Simulation summary

Ce2TaWN6 (space group P21/c, no. 14)
functional: DFT-r2SCAN
cell volume (20 atoms): 248.2 Å³

Ir4RhCu2 (space group Immm, no. 71)
functional: DFT-r2SCAN
cell volume V (14 atoms): 188.6 Å³
volume per atom: 13.47 Å³

VRuAuZn (space group F-43m, no. 216)
functional: DFT-HSE06
cell volume V (16 atoms): 234.9 Å³
volume per atom: 14.68 Å³

IrSi (iridium monosilicide) (space group Pm-3m, no. 221)
functional: DFT-PBEsol
volume of the conventional unit cell (2 atoms): 26.47 Å³

BaO (space group P4/nmm)
functional: DFT-r2SCAN
cell volume: 82.00 Å³
number of atoms in the cell: 4

beta-chromium oxyhydroxide (space group Pmn21, no. 31)
functional: DFT-r2SCAN
cell volume (8 atoms): 62.32 Å³

VO(AsO4) (vanadyl arsenate) (space group Pnma, no. 62)
functional: r²SCAN+rVV10
unit cell volume: 350.3 Å³
number of formula units Z: 4

Li7Sr3Mg3O3F13 (space group P4/nmm, no. 129)
functional: DFT-r2SCAN
cell volume V (Z = 2): 634.5 Å³
volume per atom: 10.94 Å³